| Compound | Space group | Theory | Remark | Result |
|---|---|---|---|---|
| InSbV2O8 | #3 | LAK | doubtful: it includes the strain energy of another functional's geometry | E_f -2.17 eV per atom |
| SrAg3AlGa | #194 | DFT-PBEsol | - | highest zone-center phonon frequency of the computed cell 280.2 cm-1; mixing energy relative to SrAg3Ga2 and SrAg3Al2 in the P6/mmm structure 3.666 meV atom⁻¹ |